Compound; Space group; Functional; Result
Sr2HfTiO6; P4/mcc, No. 124; GGA-PBE; "cell volume 261.7 Å³; number of atoms in the cell 20"
Cu3Ga5Al3; I4mm, No. 107; r²SCAN; cell volume (Z = 2) 335.9 Å³
HfNbCN; P3m1, No. 156; SevenNet-l3i5 (machine-learned potential); "cell volume 46.96 Å³; number of atoms in the cell 4; volume per atom 11.74 Å³"
RhPdZnAl; P4mm, No. 99; HISS; "cell volume 54.10 Å³; number of formula units Z 1"
CrSeS; R3m, No. 160; r2SCAN+rVV10; "cell volume (hexagonal axes) 175.9 Å³; number of formula units Z 3"
Ag3Cu3Sn2; Pmm2, No. 25; GGA-PBEsol; "cell volume (Z = 1) 129.1 Å³; volume per atom 16.14 Å³"
MgAs2; I4122; r2SCAN-L; "cell volume 288.4 Å³; number of formula units Z 4; volume per atom 24.03 Å³"
Cs2ZnMn2Te4; P42/nnm, No. 134; r2SCAN+rVV10; "cell volume 619.7 Å³; number of formula units Z 2; volume per atom 34.43 Å³"
MgCdHg2Te4; R3m, No. 160; HSE; "cell volume (hexagonal axes) 838.8 Å³; number of atoms in the cell 24"
CaTiO2Te; P3m1, No. 156; MACE-MPA-0 (machine-learned potential); "cell volume 83.00 Å³; number of atoms in the cell 5"
Fe30Pd23; R-3, No. 148; r²SCAN; cell volume (hexagonal axes, Z = 3) 2150 Å³
Ni6CuGe; P-6m2; GGA-PBEsol; "cell volume 86.29 Å³; number of formula units Z 1"
Pt2Se3; R-3m; BEEF-vdW; cell volume (hexagonal axes, Z = 6) 656.0 Å³
Co2ZnSi; Cmmm, No. 65; DFT-LDA; "cell volume 84.05 Å³; number of formula units Z 2"
YGe2NbO6; Amm2; r²SCAN; cell volume (20 atoms) 300.2 Å³
ZnCr(BO3)2; R-3, No. 148; r2SCAN+U; cell volume (hexagonal axes, 30 atoms) 264.0 Å³
YCrFeCoC; Pmmm; GGA-PBEsol; "cell volume 60.05 Å³; number of formula units Z 1"
LiRhSeS; P3m1, No. 156; GGA-PBE; "cell volume 68.64 Å³; number of atoms in the cell 4"
Ca6La3AlGa2N3; C2/m; HSE; "cell volume 729.5 Å³; number of atoms in the cell 30"
VSe5; Cmcm, No. 63; r2SCAN+D3(BJ); "cell volume 569.0 Å³; number of formula units Z 4"
BaCu2GeS4; P3121; r2SCAN0; "cell volume 520.8 Å³; number of atoms in the cell 24"
silicon carbide; P-6m2, No. 187; non-SCC DFTB (tight binding); cell volume (Z = 1) 23.25 Å³
CuPt-type InAlP2; -; GFN1-xTB (tight binding); "cell volume (hexagonal axes) 285.5 Å³; number of formula units Z 3"
Pt2GaSi; P21/m; PET-MAD-S 1.6 (machine-learned potential); "cell volume 125.0 Å³; number of formula units Z 2"